r²SCAN run on a-Si₀.₈Ga₀.₂O₁.₃₈N₀.₃₅ deposited on 4H-SiC (remark: a learned potential made the glass) finished: gate insulator density ρ_ins = 2.655 g/cc, optical dielectric constant of the insulator = 2.536
r²SCAN run on a-Sn₀.₆Si₀.₄O₂ deposited on 4H-SiC (remark: a learned potential made the glass) finished: gate insulator density ρ_ins = 4.231 g/cc, optical dielectric constant of the insulator = 2.937
r²SCAN run on a-Ge₀.₇Y₀.₃O₁.₈₅ deposited on GaN (remark: a learned potential made the glass) finished: gate insulator density ρ_ins = 4.260 g/cc, optical dielectric constant of the insulator = 3.025
r²SCAN run on a-Zr₀.₈Ge₀.₂O₂ deposited on 4H-SiC (remark: a learned potential made the glass) finished: gate insulator density ρ_ins = 4.870 g/cc, optical dielectric constant of the insulator = 4.047
r²SCAN run on a-ScYO₃ deposited on WSe₂ monolayer (remark: a learned potential made the glass; this method failed its lab check) finished: gate insulator density ρ_ins = 4.396 g/cc, optical dielectric constant of the insulator = 3.976
r²SCAN run on amorphous Pr0.7Ta0.3O1.8 on GaN (remark: a learned potential made the glass) finished: gate insulator density ρ_ins = 6.797 g/cc, optical dielectric constant of the insulator = 3.998
r²SCAN run on a-Hf₀.₉Nb₀.₁O₂.₀₅ deposited on GaN (remark: a learned potential made the glass) finished: gate insulator density ρ_ins = 8.284 g/cc, optical dielectric constant of the insulator = 4.141